First-principles data

Within PBEsol, InAl3SbAs3 (space group Cm) is found to have a unit-cell volume (16 atoms) of 409.3 Å³.